Crystal	Space group	Functional	Result
NaMoF6	C2/m	r²SCAN+U	unit cell volume (Z = 2) 265.3 Å³
AlBNAs	R3m	DFT (PBE)	volume of the unit cell (hexagonal axes, Z = 3) 151.9 Å³
NbMoFeRu<sub>3</sub>ZnSn	P4/nmm	DFT (PBEsol)	cell volume V 229.4 Å³; number of formula units Z 2
SnCdGe<sub>2</sub>Sb<sub>4</sub>	Cm	DFT (PBEsol)	cell volume (Z = 2) 477.7 Å³
VS<sub>2</sub>Cl<sub>2</sub>	C2/m	r²SCAN+rVV10	unit cell volume 411.0 Å³; number of atoms in the cell 20; volume per atom 20.55 Å³
Cs2SSeTe	Pnma	r²SCAN+rVV10	unit cell volume 733.6 Å³; number of atoms in the cell 20; volume per atom 36.68 Å³
SrGe<sub>2</sub>Br<sub>6</sub>	C2/m	rev-vdW-DF2	unit-cell volume 576.0 Å³; number of atoms in the cell 18; volume per atom 32.00 Å³
ScGa<sub>2</sub>AlN<sub>4</sub>	Pmm2	r2SCAN meta-GGA	unit cell volume (8 atoms) 94.76 Å³; volume per atom 11.85 Å³
rhombohedral bismuth iodide	R-3	r²SCAN+rVV10	unit cell volume (hexagonal axes) 1031 Å³; number of atoms in the cell 24
In<sub>4</sub>Ga<sub>3</sub>N<sub>2</sub>As<sub>5</sub>	R3m	PET-OMAD-S (machine-learned potential)	unit cell volume (hexagonal axes) 939.0 Å³; number of atoms in the cell 42
Nb<sub>3</sub>AlN<sub>4</sub>	Pm-3m	MACE-MPA-0 (machine-learned potential)	conventional cell volume (Z = 1) 85.55 Å³; volume per atom 10.69 Å³
L12 Ni3Ge	Pm-3m	r2SCAN meta-GGA	unit cell volume 44.09 Å³; number of atoms in the cell 4